Formula  Symmetry  Method  Surface energy γ [J/m^2]
TaW3B4 (013)  Pmm2  PBEsol  3.05